compound & method & remark & result \\
\hline
monoclinic HgCdO$_2$ (100)/orthorhombic RuAs$_2$ (010) interface & r²SCAN+rVV10 & - & W$_{sep}$ 1.11 J m-2; minimum interfacial distance 1.71 Å; interface dipole barrier -0.12 eV \\
hexagonal Mg (10-10)/cubic BeSe (110) interface & r²SCAN+rVV10 & this method failed a lab check: work of separation & W$_{sep}$ 0.649 J m-2 \\
cubic CeO$_2$ (111)/rhombohedral MoS$_2$ (0001) interface & r²SCAN+rVV10 & - & W$_{sep}$ 0.35 J m-2; minimum interfacial distance 2.98 Å; interface dipole barrier -0.05 eV \\
cubic Mg$_2$Sn (110)/monoclinic HfSe$_3$ (001) interface & r²SCAN+rVV10 & - & W$_{sep}$ 0.72 J m-2; minimum interfacial distance 2.70 Å; interface dipole barrier -1.21 eV \\
tetragonal FePd (001)/orthorhombic FeP$_2$ (101) interface & r²SCAN+rVV10 & this method failed a lab check: work of separation & W$_{sep}$ 4.17 J m-2 \\
Ag (111) bonded to Ti-terminated Ti$_2$SC (0001) & r²SCAN+rVV10 & - & W$_{sep}$ 3.26 J m-2; min(W$_{sep}$, 2γ_metal) 2.48 J m-2; Young's contact angle 0 deg; interfacial separation 2.46 Å \\
orthorhombic ScGe$_2$ (010)/tetragonal GeO$_2$ (100) interface & r²SCAN+rVV10 & this method failed a lab check: work of separation & W$_{sep}$ 2.03 J m-2 \\
Li (110) bonded to ThO$_2$ (110) & r²SCAN+rVV10 & this method failed a lab check: a work of adhesion's change between two substrates & W$_{sep}$ 1.24 J m-2; min(W$_{sep}$, 2γ_metal) 1.10 J m-2; Young's contact angle 0 deg \\
Al$_3$Sc (111) bonded to PtCoO$_2$ (01−12) & r²SCAN+rVV10 & this method failed its lab check & W$_{sep}$ 3.07 J m-2; min(W$_{sep}$, 2γ_metal) 3.00 J m-2; Young's contact angle 0 deg \\
Ga (010) bonded to Ta-terminated tungsten carbide-type TaN (0001) & r²SCAN+rVV10 & - & W$_{sep}$ 3.76 J m-2; Young's contact angle 0 deg; interfacial separation 2.16 Å \\
Pt (001) bonded to baddeleyite-type HfO$_2$ (111) & r²SCAN+rVV10 & this method failed a lab check: a work of adhesion's change between two substrates & W$_{sep}$ 1.34 J m-2; min(W$_{sep}$, 2γ_metal) 1.34 J m-2; Young's contact angle 118 deg \\
cubic NaF (100)/cubic ZrO$_2$ (111) interface & r²SCAN+rVV10 & - & W$_{sep}$ 0.603 J m-2; minimum interfacial distance 2.17 Å; interface dipole barrier -1.92 eV \\
tetragonal ZnSnAs$_2$ (100)/tetragonal InGaAs$_2$ (001) [zincblende (100)] interface, coincidence cell 3 & r²SCAN+rVV10 & - & W$_{sep}$ 1.91 J m-2; minimum distance across the interface 2.43 Å; interface dipole potential step -0.12 eV \\
Fm-3m RbF(100) on R-3m Ca2AsI(10-14) & r²SCAN+rVV10 & - & W$_{sep}$ 0.421 J m-2; minimum interfacial distance 2.21 Å; interface dipole barrier -2.22 eV \\
hexagonal GaN (0001)A/hexagonal InGaO$_3$ (0001) interface & r²SCAN+rVV10 & - & W$_{sep}$ 2.64 J m-2; minimum interfacial distance 1.79 Å; interface dipole barrier -0.20 eV \\
cubic AgCl (110)/orthorhombic Ca$_2$SnO$_4$ (101) interface & r²SCAN+rVV10 & - & W$_{sep}$ 1.07 J m-2; minimum interfacial distance 2.16 Å; interface dipole barrier 1.83 eV \\
In(101) on RuB2(110) (ruthenium diboride structure) & r²SCAN+rVV10 & - & W$_{sep}$ 1.98 J m-2; min(W$_{sep}$, 2γ_metal) 1.03 J m-2; Young's contact angle 0 deg; interfacial separation 2.24 Å \\
fcc Al (111)/cubic PrB$_6$ (111) interface & r²SCAN+rVV10 & - & W$_{sep}$ 1.39 J m-2; minimum interfacial distance 2.25 Å; contact potential difference Φ(film) − Φ(substrate) 0.0661 eV \\
tetragonal TiAlN$_2$ (001) [rock salt (100)]/monoclinic AlGa$_3$N$_4$ (010) [wurtzite (11-20)] interface & r²SCAN+rVV10 & this method failed a lab check: work of separation & W$_{sep}$ 1.90 J m-2 \\
tetragonal Sn (100)/orthorhombic ScSi (010) interface & r²SCAN+rVV10 & - & W$_{sep}$ 1.73 J m-2; minimum interfacial distance 2.98 Å; contact potential difference Φ(film) − Φ(substrate) 1.42 eV \\
orthorhombic Sb$_2$S$_3$ (100)/orthorhombic ZrGeTe$_4$ (010) interface & r²SCAN+rVV10 & - & W$_{sep}$ 0.370 J m-2; minimum interfacial distance 3.51 Å; interface dipole barrier 0.189 eV \\
trigonal Ti$_2$O (10-10)/monoclinic AlGa$_3$N$_4$ (010) [wurtzite (11-20)] interface & r²SCAN+rVV10 & this method failed a lab check: work of separation & W$_{sep}$ 3.58 J m-2 \\
C2/m TaAs2(100) on Pnma GdAlO3(100) & r²SCAN+rVV10 & this method failed a lab check: work of separation & W$_{sep}$ 1.13 J m-2 \\
cubic GeTe (100)/antifluorite K$_2$Te (111) interface & r²SCAN+rVV10 & - & W$_{sep}$ 0.28 J m-2; minimum interfacial distance 3.45 Å; interface dipole barrier 1.07 eV \\